Computed values

We ran r2SCAN+rVV10 on Ga5P3Te3 (Pmm2) (for T = 600 K) and found that its median mean free path of heat carriers is 22 nm, its median group speed of heat-conducting phonon modes is 1.8 km/s and its τ_median of heat-conducting phonons is 13 ps. We ran r2SCAN on Pt7Ag4 (C2/m) and found that its Re(ε) at 633 nm is -18 and its imaginary part of the dielectric function at 633 nm is 19. When ScAlCO (P6_3mc) is calculated with r2SCAN, the one-dimensional root-mean-square displacement of scandium at 0 K is 4.0 pm and the one-dimensional root-mean-square displacement of scandium at 300 K is 6.1 pm. When Sr2IrCuC (P4/mmm) is calculated with r2SCAN, the total DOS at the Fermi energy calculated with SOC is 0.35 per eV per atom.